{"compound": "Br3CdI3Sn2", "space_group": "Cm", "method": "r²SCAN+rVV10", "remark": "doubtful: the cell and its end members may not have kept one structure", "mixing enthalpy with respect to C2/m CdSn2I6 and C2/m CdSn2Br6 [meV/atom]": 24.43}